DFT results

With r2SCAN + spin-orbit coupling, we obtain for p-type conduction in H4 Mg1 Ni1 Sr1 [P213] a Seebeck coefficient at 300 K (doping 1e+18 per cm³) of 752 μV/K, a Seebeck coefficient at 300 K (doping 1e+19 per cm³) of 554 μV/K, a Seebeck coefficient at 300 K (doping 1e+20 per cm³) of 356 μV/K and a Seebeck coefficient at 300 K (doping 1e+21 per cm³) of 162 μV/K. With r2SCAN + spin-orbit coupling, we obtain for conduction electrons in Ge1 Nb2 O6 [C2/c] a Seebeck coefficient at 300 K (doping 1e+18 per cm³) of -671 μV/K, a Seebeck coefficient at 300 K (doping 1e+19 per cm³) of -473 μV/K, a Seebeck coefficient at 300 K (doping 1e+20 per cm³) of -278 μV/K and a Seebeck coefficient at 300 K (doping 1e+21 per cm³) of -106 μV/K. Calculations on conduction electrons in strontium metaniobate [Pbam] with HSE06 + spin-orbit coupling yield a Seebeck coefficient at 300 K (doping 1e+18 per cm³) of -498 μV/K, a Seebeck coefficient at 300 K (doping 1e+19 per cm³) of -302 μV/K, a Seebeck coefficient at 300 K (doping 1e+20 per cm³) of -128 μV/K and a Seebeck coefficient at 300 K (doping 1e+21 per cm³) of -34 μV/K. Calculations on conduction electrons in C1 Rh3 Tm1 [Pm-3m] with DFT-HSE06 yield a Seebeck coefficient at 300 K (doping 1e+18 per cm³) of -6 μV/K, a Seebeck coefficient at 300 K (doping 1e+19 per cm³) of -6 μV/K, a Seebeck coefficient at 300 K (doping 1e+20 per cm³) of -7 μV/K and a Seebeck coefficient at 300 K (doping 1e+21 per cm³) of -12 μV/K. Calculations on p-type conduction in zinc carbazate [Pc] with r2SCAN + spin-orbit coupling yield a Seebeck coefficient at 300 K (doping 1e+18 per cm³) of 692 μV/K, a Seebeck coefficient at 300 K (doping 1e+19 per cm³) of 495 μV/K, a Seebeck coefficient at 300 K (doping 1e+20 per cm³) of 305 μV/K and a Seebeck coefficient at 300 K (doping 1e+21 per cm³) of 147 μV/K. With r2SCAN + spin-orbit coupling, we obtain for p-type conduction in Al1 Pd2 Sb1 Zr2 [I-42d] (remark: The undoped crystal's own electrons and holes change the coefficient by 10 μV/K or more up to 10¹⁹ per cm³ at 600 K and up to 10²⁰ at 900 K, and the second set's often at heavier doping and lower temperature too. Those values, of which some even have their sign reversed, hang on the gap, and on giving electrons and holes the same relaxation time. HSE06 gives these bands a gap of 0.79 eV) a Seebeck coefficient at 300 K (doping 1e+18 per cm³) of 705 μV/K, a Seebeck coefficient at 300 K (doping 1e+19 per cm³) of 507 μV/K, a Seebeck coefficient at 300 K (doping 1e+20 per cm³) of 310 μV/K and a Seebeck coefficient at 300 K (doping 1e+21 per cm³) of 125 μV/K. Calculations on p-type conduction in As1 Ca1 Cu1 O4 [Imma] with HSE06 + spin-orbit coupling yield a Seebeck coefficient at 300 K (doping 1e+18 per cm³) of 567 μV/K, a Seebeck coefficient at 300 K (doping 1e+19 per cm³) of 370 μV/K, a Seebeck coefficient at 300 K (doping 1e+20 per cm³) of 182 μV/K and a Seebeck coefficient at 300 K (doping 1e+21 per cm³) of 67 μV/K. With r2SCAN + spin-orbit coupling, we obtain for electrons in Ba2LaBiO6 [C2/m] a Seebeck coefficient at 300 K (doping 1e+18 per cm³) of -404 μV/K, a Seebeck coefficient at 300 K (doping 1e+19 per cm³) of -214 μV/K, a Seebeck coefficient at 300 K (doping 1e+20 per cm³) of -88 μV/K and a Seebeck coefficient at 300 K (doping 1e+21 per cm³) of -36 μV/K. Calculations on conduction electrons in Al1 Na1 P2 S6 [Fdd2] with HSE06 + spin-orbit coupling yield a Seebeck coefficient at 300 K (doping 1e+18 per cm³) of -523 μV/K, a Seebeck coefficient at 300 K (doping 1e+19 per cm³) of -326 μV/K, a Seebeck coefficient at 300 K (doping 1e+20 per cm³) of -143 μV/K and a Seebeck coefficient at 300 K (doping 1e+21 per cm³) of -32 μV/K. Calculations on p-type conduction in Br2 O5 Sb4 [P21/c] with r2SCAN + spin-orbit coupling yield a Seebeck coefficient at 300 K (doping 1e+18 per cm³) of 459 μV/K, a Seebeck coefficient at 300 K (doping 1e+19 per cm³) of 269 μV/K, a Seebeck coefficient at 300 K (doping 1e+20 per cm³) of 136 μV/K and a Seebeck coefficient at 300 K (doping 1e+21 per cm³) of 63 μV/K. With r2SCAN + spin-orbit coupling, we obtain for conduction electrons in dicalcium germanate [Pnma] a Seebeck coefficient at 300 K (doping 1e+18 per cm³) of -396 μV/K, a Seebeck coefficient at 300 K (doping 1e+19 per cm³) of -206 μV/K and a Seebeck coefficient at 300 K (doping 1e+20 per cm³) of -64 μV/K. Calculations on conduction electrons in Sn1 Y1 Zn1 [P63/mmc] with r2SCAN + spin-orbit coupling (remark: The undoped crystal's own electrons and holes change the coefficient by 10 μV/K or more up to 10²¹ per cm³ at 300 K, up to 10²¹ at 600 K and up to 10²¹ at 900 K, and the second set's often at heavier doping and lower temperature too. Those values hang on the overlap, and on giving electrons and holes the same relaxation time. r2SCAN can close a real gap. HSE06 gives these bands no gap) yield a Seebeck coefficient at 300 K (doping 1e+18 per cm³) of -14 μV/K, a Seebeck coefficient at 300 K (doping 1e+19 per cm³) of -14 μV/K, a Seebeck coefficient at 300 K (doping 1e+20 per cm³) of -14 μV/K and a Seebeck coefficient at 300 K (doping 1e+21 per cm³) of -10 μV/K. Calculations on holes in Si(PO4)(OH) [C2/c] with HSE06 + spin-orbit coupling yield a Seebeck coefficient at 300 K (doping 1e+18 per cm³) of 660 μV/K, a Seebeck coefficient at 300 K (doping 1e+19 per cm³) of 462 μV/K, a Seebeck coefficient at 300 K (doping 1e+20 per cm³) of 268 μV/K and a Seebeck coefficient at 300 K (doping 1e+21 per cm³) of 108 μV/K. With HSE06 + spin-orbit coupling, we obtain for conduction electrons in barium digermanate [Cmce] a Seebeck coefficient at 300 K (doping 1e+18 per cm³) of -350 μV/K, a Seebeck coefficient at 300 K (doping 1e+19 per cm³) of -165 μV/K and a Seebeck coefficient at 300 K (doping 1e+20 per cm³) of -50 μV/K. With r2SCAN + spin-orbit coupling, we obtain for p-type conduction in B1 Ba1 Li1 S3 [P21/c] a Seebeck coefficient at 300 K (doping 1e+18 per cm³) of 555 μV/K, a Seebeck coefficient at 300 K (doping 1e+19 per cm³) of 358 μV/K, a Seebeck coefficient at 300 K (doping 1e+20 per cm³) of 171 μV/K and a Seebeck coefficient at 300 K (doping 1e+21 per cm³) of 46 μV/K. With r2SCAN + spin-orbit coupling, we obtain for conduction electrons in Ag2 As1 Cu1 O4 [P1] (remark: The undoped crystal's own electrons and holes change the coefficient by 10 μV/K or more up to 10¹⁸ per cm³ at 300 K, up to 10¹⁹ at 600 K and up to 10²⁰ at 900 K, and the second set's often at heavier doping and lower temperature too. Those values hang on the gap, and on giving electrons and holes the same relaxation time. r2SCAN usually makes a gap too narrow. HSE06 gives these bands a gap of 1.07 eV) a Seebeck coefficient at 300 K (doping 1e+18 per cm³) of -497 μV/K, a Seebeck coefficient at 300 K (doping 1e+19 per cm³) of -331 μV/K, a Seebeck coefficient at 300 K (doping 1e+20 per cm³) of -142 μV/K and a Seebeck coefficient at 300 K (doping 1e+21 per cm³) of -26 μV/K. Calculations on holes in BaSrMgSi2O7 [P21] with r2SCAN + spin-orbit coupling (remark: The holes are so heavy that they may hop rather than move in bands, which the calculation assumes) yield a Seebeck coefficient at 300 K (doping 1e+18 per cm³) of 765 μV/K, a Seebeck coefficient at 300 K (doping 1e+19 per cm³) of 566 μV/K, a Seebeck coefficient at 300 K (doping 1e+20 per cm³) of 368 μV/K and a Seebeck coefficient at 300 K (doping 1e+21 per cm³) of 173 μV/K. Calculations on holes in CoSbP [P21/c] with r2SCAN + spin-orbit coupling (remark: The undoped crystal's own electrons and holes change the coefficient by 10 μV/K or more up to 10¹⁸ per cm³ at 300 K, up to 10¹⁹ at 600 K and up to 10²⁰ at 900 K, and the second set's often at heavier doping and lower temperature too. Those values hang on the gap, and on giving electrons and holes the same relaxation time. r2SCAN usually makes a gap too narrow. HSE06 gives these bands a gap of 0.28 eV) yield a Seebeck coefficient at 300 K (doping 1e+18 per cm³) of 358 μV/K, a Seebeck coefficient at 300 K (doping 1e+19 per cm³) of 268 μV/K, a Seebeck coefficient at 300 K (doping 1e+20 per cm³) of 107 μV/K and a Seebeck coefficient at 300 K (doping 1e+21 per cm³) of 32 μV/K. Calculations on conduction electrons in barium divanadate [P-1] with HSE06 + spin-orbit coupling (remark: The electrons are so heavy that they may hop rather than move in bands, which the calculation assumes) yield a Seebeck coefficient at 300 K (doping 1e+18 per cm³) of -743 μV/K, a Seebeck coefficient at 300 K (doping 1e+19 per cm³) of -544 μV/K, a Seebeck coefficient at 300 K (doping 1e+20 per cm³) of -345 μV/K and a Seebeck coefficient at 300 K (doping 1e+21 per cm³) of -141 μV/K. Calculations on conduction electrons in Ag2 B1 Ga1 O4 [I-4] with r2SCAN + spin-orbit coupling (remark: The undoped crystal's own electrons and holes change the coefficient by 10 μV/K or more up to 10¹⁸ per cm³ at 900 K, and the second set's often at heavier doping and lower temperature too. Those values hang on the gap, and on giving electrons and holes the same relaxation time. r2SCAN usually makes a gap too narrow. HSE06 gives these bands a gap of 2.03 eV) yield a Seebeck coefficient at 300 K (doping 1e+18 per cm³) of -346 μV/K, a Seebeck coefficient at 300 K (doping 1e+19 per cm³) of -163 μV/K and a Seebeck coefficient at 300 K (doping 1e+20 per cm³) of -47 μV/K. With HSE06 + spin-orbit coupling, we obtain for conduction electrons in disodium pentasulfide [Pnma] a Seebeck coefficient at 300 K (doping 1e+18 per cm³) of -650 μV/K, a Seebeck coefficient at 300 K (doping 1e+19 per cm³) of -452 μV/K, a Seebeck coefficient at 300 K (doping 1e+20 per cm³) of -260 μV/K and a Seebeck coefficient at 300 K (doping 1e+21 per cm³) of -96 μV/K. With HSE06 + spin-orbit coupling, we obtain for conduction electrons in zinc metatitanate [R-3c] a Seebeck coefficient at 300 K (doping 1e+18 per cm³) of -711 μV/K, a Seebeck coefficient at 300 K (doping 1e+19 per cm³) of -513 μV/K, a Seebeck coefficient at 300 K (doping 1e+20 per cm³) of -317 μV/K and a Seebeck coefficient at 300 K (doping 1e+21 per cm³) of -135 μV/K. With r2SCAN + spin-orbit coupling, we obtain for conduction electrons in As2 Bi4 S3 [P-3m1] (remark: The undoped crystal's own electrons and holes change the coefficient by 10 μV/K or more up to 10¹⁹ per cm³ at 300 K, up to 10²⁰ at 600 K and up to 10²⁰ at 900 K, and the second set's often at heavier doping and lower temperature too. Those values, of which some even have their sign reversed, hang on the gap, and on giving electrons and holes the same relaxation time. r2SCAN usually makes a gap too narrow. HSE06 gives these bands a gap of 0.10 eV) a Seebeck coefficient at 300 K (doping 1e+18 per cm³) of 31 μV/K, a Seebeck coefficient at 300 K (doping 1e+19 per cm³) of -76 μV/K and a Seebeck coefficient at 300 K (doping 1e+20 per cm³) of -51 μV/K. Calculations on p-type conduction in zirconium oxide [Pca21] with HSE06 + spin-orbit coupling yield a Seebeck coefficient at 300 K (doping 1e+18 per cm³) of 612 μV/K, a Seebeck coefficient at 300 K (doping 1e+19 per cm³) of 415 μV/K, a Seebeck coefficient at 300 K (doping 1e+20 per cm³) of 229 μV/K and a Seebeck coefficient at 300 K (doping 1e+21 per cm³) of 106 μV/K.